Computed values

- barium strontium zinc telluride BaSr2ZnTe4 (space group P2/m, No. 10): DFT-PBEsol average volume per atom 35.0 Å3/atom